Calculated properties

* SrGe4O9 in P321, electrons: HSE06 + SOC thermoelectric power at room temperature and a carrier density of 1e+18 cm⁻³ -369 uV/K, thermoelectric power at room temperature and a carrier density of 1e+19 cm⁻³ -182 uV/K, thermoelectric power at room temperature and a carrier density of 1e+20 cm⁻³ -52 uV/K
* monoclinic Sn3TeSeS in P21/m, p-type conduction: HSE06 + SOC thermoelectric power at room temperature and a carrier density of 1e+18 cm⁻³ 445 uV/K, thermoelectric power at room temperature and a carrier density of 1e+19 cm⁻³ 255 uV/K, thermoelectric power at room temperature and a carrier density of 1e+20 cm⁻³ 104 uV/K, thermoelectric power at room temperature and a carrier density of 1e+21 cm⁻³ 32 uV/K
* rhombohedral Cu3TaSe3S in R3m, electron carriers: r²SCAN + SOC thermoelectric power at room temperature and a carrier density of 1e+18 cm⁻³ -632 uV/K, thermoelectric power at room temperature and a carrier density of 1e+19 cm⁻³ -434 uV/K, thermoelectric power at room temperature and a carrier density of 1e+20 cm⁻³ -240 uV/K, thermoelectric power at room temperature and a carrier density of 1e+21 cm⁻³ -78 uV/K
* trigonal BiGeTe3 in P-31m, electron carriers: r²SCAN + SOC (remark: The undoped crystal's own electrons and holes change the coefficient by 10 μV/K or more up to 10¹⁸ per cm³ at 300 K, up to 10¹⁹ at 600 K and up to 10¹⁹ at 900 K, and the second set's often at heavier doping and lower temperature too. Those values hang on the gap, and on giving electrons and holes the same relaxation time. r2SCAN usually makes a gap too narrow. HSE06 gives these bands a gap of 0.08 eV) thermoelectric power at room temperature and a carrier density of 1e+18 cm⁻³ -144 uV/K, thermoelectric power at room temperature and a carrier density of 1e+19 cm⁻³ -86 uV/K, thermoelectric power at room temperature and a carrier density of 1e+20 cm⁻³ -59 uV/K